DFT results

When cubic perovskite barium metastannate is calculated with a fit to the RPA's screening (on r²SCAN's bands), the screening parameter μ is 1.43 Å⁻¹.

We ran LDA on Sc2GaAlO6 [R-3, #148] and found that its direction-averaged hole mass mh (harmonic mean) is 1.165 m_0.

We ran r²SCAN with HSE06 band edges on the point defect F_O in K3(SeO4)F [I4/mcm, #140] and found that its number of unpaired electrons (q = +1) is 0.00, its number of unpaired electrons (q = 0) is 1 and its number of unpaired electrons (q = -1) is 0.00.

When La3CBr5 [C2/c, #15] is calculated with r²SCAN+rVV10, the E_above_hull is 0.0 meV/atom, the cohesive energy per atom is 4.99 eV atom⁻¹ and the ρ is 5.11 g cm⁻³.